DFT results

ordered In0.5Ga0.5Sb0.75As0.25 (P3m1); OFR2; density of states within about 0.2 eV of the Fermi energy 0.068 states/eV per atom